## elemental ruthenium
EAM (force field) results
unit cell volume (2 atoms): 27.16 Å³

## BBa₂N₄Ta in I4̄
r²SCAN results
unit-cell volume: 243.5 Å³
number of atoms in the cell: 16

## O₃SZn₄ in I4̄2m
r²SCAN results
unit cell volume (16 atoms): 213.7 Å³

## CuEr₂KSe₄ in Cmcm
r²SCAN results
cell volume V: 800.3 Å³
number of atoms in the cell: 32

## titanium(IV) oxide-II
PET-OMat-S (machine-learned potential) results
conventional cell volume (12 atoms): 126.2 Å³
volume per atom: 10.52 Å³

## AlAs₃GaIn₂P in Cm
r²SCAN results
conventional cell volume: 397.3 Å³
number of atoms in the cell: 16

## Bi₂La in Cmce
PBEsol results
unit cell volume: 763.1 Å³
number of atoms in the cell: 24
volume per atom: 31.80 Å³

## Au₂Ge₂La in I4/mmm
rVV10 results
unit cell volume (Z = 2): 221.1 Å³

## Cu₂InO₄Sc in P3̄m1
r2SCAN+D3(BJ) results
cell volume (Z = 1): 104.4 Å³

## Be₂GeS₄ in I4̄2m
r²SCAN results
unit-cell volume (Z = 2): 246.4 Å³

## Cr₂₃Fe₂Mo₃Zn₂ in Amm2
PBEsol results
unit cell volume: 704.4 Å³
number of formula units Z: 2

## BaLaCuO2(BO3) in P4bm
r²SCAN results
unit cell volume (18 atoms): 233.6 Å³

## MgTiCuZn in F-43m
PET-OMat-S (machine-learned potential) results
unit cell volume: 246.7 Å³
number of atoms in the cell: 16

## MgTa₃ in P4/mmm
HSE06 results
unit cell volume (Z = 1): 74.71 Å³

## CaHOBr in P63mc
HSE06 results
cell volume (Z = 2): 140.7 Å³

## ZrW in Cmmm
PBEsol results
conventional cell volume: 71.81 Å³
number of atoms in the cell: 4

## rock-salt caesium bromide in Fm3̄m
PBEsol results
cell volume V (Z = 4): 371.3 Å³

## C₁₂H₁₀Br₂CdN₂O₄ in P1̄
rVV10 results
cell volume (31 atoms): 360.5 Å³
volume per atom: 11.63 Å³

## BaPdPt2O6 in Cmmm
MACE-MPA-0 (machine-learned potential) results
volume of the unit cell: 267.7 Å³
number of formula units Z: 2

## CSi₅ in P3m1
MACE-MPA-0 (machine-learned potential) results
cell volume V (Z = 1): 102.3 Å³

## CaIrPtSi2 in P4/nmm
r²SCAN results
cell volume: 170.0 Å³
number of formula units Z: 2

## Au₂GaRuSc₄ in R3̄m
r²SCAN results
unit cell volume (hexagonal axes): 443.2 Å³
number of formula units Z: 3
volume per atom: 18.47 Å³

## GaNbPd in P6₃/mmc
PBEsol results
cell volume: 92.18 Å³
number of formula units Z: 2

## Mg₂S₃SeZn₂ in P3m1
PBEsol results
unit cell volume (8 atoms): 173.2 Å³